crystal  space group  method  remark  result
rhombohedral Cl8Rb3Tl3Zn  R-3m  r2SCAN+rVV10  -  electric field gradient V_zz at Zn -0.123 ×10²¹ V/m²; EFG asymmetry parameter η at the Zn site 0.00; absolute value of the nuclear quadrupole coupling constant of zinc 0.362 MHz; highest zero-field quadrupole resonance frequency of the Zn nuclei 0.109 MHz
trigonal Cd2F6Rb  P-31m  DFT (r2SCAN)  -  reflectivity for light of wavelength 450 nm 0.0 %; reflectivity for light of wavelength 550 nm 45 %; reflectivity for light of wavelength 633 nm 40 %; reflectivity for light of wavelength 650 nm 41 %
tetragonal Au2Ti5V  P-4m2  DFT (r2SCAN)  metallic, and in good metals electrons carry most of the heat  κ_e (Wiedemann–Franz, 300 K) 19 W/m-K; bulk/shear modulus ratio 1.83; longitudinal sound velocity 5.34 km/s; transverse sound velocity 3.00 km/s; mean sound velocity v_m 3.34 km/s; Debye temperature T_D 393 K; glass limit of κ_lat 0.99 W/m-K
monoclinic AsCs2NaO4  P2_1/m  hybrid DFT (HSE06)  -  computed energy band gap 5.6 eV
Ag2S3  Fdd2  r2SCAN+rVV10 shifted to the HSE06 gap  -  refractive index along the a axis at 589 nm 3.15; refractive index for 589 nm light polarised parallel to the b-axis 2.87; refractive index n_c at 589 nm 2.62
orthorhombic H8K5Mn  Cmmm  DFT (r2SCAN)  -  magnetization M 0.0 Bohr magnetons per atom
ScZrGe2  P2/c  DFT (r2SCAN)  -  Sc 3d partial density of states at the Fermi level per eV per Sc atom 0.49; Zr 4d partial density of states at the Fermi level per eV per Zr atom 0.43; Ge 4s partial density of states at the Fermi level per eV per Ge atom 0.010; Ge 4p partial density of states at the Fermi level per eV per Ge atom 0.10
monoclinic Au4H4S3Se  Cm  r2SCAN+D3(BJ)  -  lowest Γ-point phonon frequency excluding acoustic modes (imaginary reported as negative) 35.56 cm^-1